Simulation summary

At the r²SCAN+rVV10 level, Mg2SnBi in P4/mmm shows a bandgap calculated with spin–orbit coupling (SOC) of 0.00 eV.

According to r2SCAN, Lu2Pd3Ga in P-3m1 has an atomic volume of 18.1 A^3/atom.

At the r2SCAN level, Eu3NbO6 in P21/c shows an elastic modulus c11 of 219 GPa, an elastic modulus c12 of 119 GPa, an elastic modulus c13 of 88.0 GPa, an elastic modulus c22 of 232 GPa, an elastic modulus c23 of 87.1 GPa and an elastic modulus c33 of 215 GPa.

According to r2SCAN, a random alloy of BaSrZnWO6 in Fm-3m (remark: The cell didn't keep the structure that is given, since the atoms of one kind of site moved 0.11 Å together, so its values are those of a distorted form) has an atomic volume of 13.0 A^3/atom.

At the r²SCAN+rVV10 level, Ba10Sn5Te14S6 in Pm shows an E above hull of 2 meV/atom, a cohesive energy Ec of 4.10 eV per atom, a calculated density of 5.04 g cm⁻³ and a formation energy per atom including spin-orbit coupling of -1.441 eV per atom.

According to r2SCAN, a strontium substitutional on hafnium adjacent to a strontium substitutional on hafnium (Sr_Hf–Sr_Hf) in ferroelectric orthorhombic HfO2 (remark: the host may rearrange around Sr_Hf–Sr_Hf(+2)) has a (2+/0) thermodynamic transition level above the valence band edge of -0.14 eV.

According to r²SCAN+D3(BJ), SbAlCl6 in C2/m (-1% biaxial strain in the (010) plane) has a theoretical band gap Eg of 3.84 eV.

According to r2SCAN, CsBiMo2O8 in P-3 has an electron density-of-states effective mass of 6.2 m0, an effective density of states in the conduction band at room temperature of 3.8e+20 cm^-3, a CB1–CB2 separation of 0.00 eV, a hole effective mass of 5.5 m0, a valence-band density-of-states effective mass of 6.9 m0 and a NV (300 K) of 4.6e+20 cm^-3.

At the r2SCAN level, K3B6O10Cl in R3m shows a lattice vibrational free energy at 50 K of 108 meV/atom, a lattice vibrational free energy at 100 K of 107 meV/atom, a lattice vibrational free energy at 200 K of 98 meV/atom, a lattice vibrational free energy at 298 K of 84 meV/atom, a lattice vibrational free energy at 600 K of 14 meV/atom and a lattice vibrational free energy at 1000 K of -128 meV/atom.

According to r²SCAN+U, Na3Mn2SbO6 in C2/m has a bulk modulus B0 of 101 GPa.

According to r2SCAN, a (210) slab of Y8Pd7AgBi8 in F-43m has a γ_surf of 1.05 J/m2.

According to r2SCAN, ScWN3 in P21/m has an enthalpy of formation of -1.13 eV per atom.